Computed values

orthorhombic Hf3PbO (Cmcm, #63), -3% (010) biaxial strain by DFT (r2SCAN) -> longest center-to-vertex distance in the Hf coordination polyhedron 2.334 Å, strain perpendicular to the (010) plane 3.734 %